* SrSbAs (P3m1), constrained to the BaSbAs lattice: TASK N(E) within ~0.2 eV of E_F 0.217 states/eV per atom
* Ti₄Ru₅Sn (P4/mmm), (110) face, 8.7 Å thick film: GGA-PBEsol N(E) within ~0.2 eV of E_F 0.652 states/eV per atom
* LaPtGe₃ (I4mm): r²SCAN N(E) within ~0.2 eV of E_F 0.244 states/eV per atom, ħω_p (directional average) 4.676 eV, ab-plane unscreened plasma frequency 5.322 eV, Drude plasma energy ħω_p along the c axis 2.994 eV, direction-averaged resistivity scaling figure of merit (ρ_0λ) 19.50 10⁻¹⁶ Ω m², ρ_0λ within the basal plane 15.36 10⁻¹⁶ Ω m²
* Mo7RhNi2 (P3m1), on the lattice of Ru7RhNi2: HSE N(E) within ~0.2 eV of E_F 0.711 states/eV per atom
* VMnGa (I4mm), constrained to the VMnAl lattice: HSE N(E) within ~0.2 eV of E_F 0.545 states/eV per atom, average v_F 4.289 10⁵ m/s
* L11 PtCu (R-3m), at 9 GPa: TPSS N(E) within ~0.2 eV of E_F 0.403 states/eV per atom, average v_F 7.759 10⁵ m/s
* Rh₃Cu₄ (I4/mmm), (110) face, 3.8 Å thick film: r²SCAN N(E) within ~0.2 eV of E_F 1.513 states/eV per atom
* Cu₅Sb, (010) slab, ≈8-Å-thick layer: r²SCAN (remark: doubtful) N(E) within ~0.2 eV of E_F 0.211 states/eV per atom
* Ag5Al2 (I4/mmm), at 2.5 GPa: r²SCAN+SOC N(E) within ~0.2 eV of E_F 0.217 states/eV per atom
* YRh₂PtB (P4/mmm): rev-vdW-DF2 N(E) within ~0.2 eV of E_F 0.063 states/eV per atom, G_VRH 80.54 GPa, VRH Young's modulus 212.3 GPa, elastic modulus C11 328.2 GPa, elastic modulus C12 131.7 GPa, elastic modulus C13 114.7 GPa
* Ge3SiC2 (Cm), at 2.5 GPa: HSE N(E) within ~0.2 eV of E_F 0.032 states/eV per atom
* ZrNiBi (Cmcm), 2D sheet, 2 layers thick: rVV10 N(E) within ~0.2 eV of E_F 0.653 states/eV per atom
* BaRuAs (P4/nmm), (001) in-plane biaxial strain of -2%: WC (remark: doubtful: it relaxed to a cell whose proportions differ from the given one's by over 8%) N(E) within ~0.2 eV of E_F 0.763 states/eV per atom, energy difference ΔE with respect to the unstrained lattice 6.986 meV/atom, average of the two in-plane principal stresses (tension taken as positive) -2.045 GPa
* CoGe₂Al₆ (P-62m): r²SCAN N(E) within ~0.2 eV of E_F 0.183 states/eV per atom
* CaRh₂ (Fd-3m): vdW-DF-cx N(E) within ~0.2 eV of E_F 1.113 states/eV per atom
* TiMo4AlC2 (P-6m2), on the lattice of TiNb4AlC2: r²SCAN+SOC N(E) within ~0.2 eV of E_F 0.655 states/eV per atom